tetragonal perovskite SrHfO3, +1.5% (110) biaxial strain, out-of-plane dimension fixed / hybrid DFT (HSE06) / calculated band gap: 5.51 eV [experiment: unstrained SrHfO3 (cubic perovskite, Pm-3m): band gap 6.1 eV]
Ta2C (01-11) on top of Si3Ge (112) [diamond structure (110)] / r2SCAN+rVV10 (remark: this method failed a lab check: work of separation) / interfacial work of separation: 2.76 J/m²
NaBeSb (P63/mmc, no. 194) / DFT (r2SCAN) / effective hole mass parallel to the ab plane: 0.29 m_e / hole effective mass along c: 4.5 m_e
Cs5P2I2 (Cmce, no. 64) / r2SCAN+rVV10 / calculated band gap: 0.18 eV
alpha-quartz SiO2, sulfur-tin pair (SO–SnSi) / hybrid DFT (HSE06) (remark: S_O–Sn_Si(+3) may not be converged) / metastable (3+/2+) defect level above the top of the valence band: 1.37 eV / metastable (3+/2+) defect level below the bottom of the conduction band: 6.41 eV
ScHfPd4Ga2 (P-6m2) / DFT (r2SCAN) / ε2 at 0.5 eV excluding the intraband (Drude) term: 73 / ε2 at 0.75 eV excluding the intraband (Drude) term: 29 / ε2 at 1 eV excluding the intraband (Drude) term: 23 / ε2 at 1.25 eV excluding the intraband (Drude) term: 16 / ε2 at 1.5 eV excluding the intraband (Drude) term: 11 / ε2 at 2 eV excluding the intraband (Drude) term: 7.3
MgRuCuZn (Pmmm) / DFT (PBEsol) / calculated band gap: 0.00 eV
Pd5Se4 (P21/c, no. 14) / DFT (r2SCAN) / worst-axis ρ0λ: 30.2 ×10⁻¹⁶ Ω m²
defect chalcopyrite CdIn2Te4 (I-4) / r2SCAN + SOC / Seebeck tensor component Saa at 600 K without doping: -602 uV/K / Seebeck tensor component Saa at 900 K without doping: -386 uV/K / undoped c-axis Seebeck coefficient at 600 K: -473 uV/K / undoped c-axis Seebeck coefficient at 900 K: -198 uV/K
BaCu2Ga3 (Cmcm, no. 63) / DFT (r2SCAN) / Drude plasma frequency: 3.06 eV / vF,rms: 5.54 ×10⁵ m/s / ρ0 × λ: 30.6 ×10⁻¹⁶ Ω m² / ħω_p,min: 1.94 eV / maximum Drude plasma frequency: 3.57 eV / resistivity–mean free path product along the best axis: 23.0 ×10⁻¹⁶ Ω m²
AgAsSnS4 (Imma, no. 74) / DFT-LDA / calculated smallest direct gap: 0.616 eV
Li10SiP2Se12 (P42mc, no. 105), ε_[100] = +1%, uniaxial / HISS / calculated band gap: 2.87 eV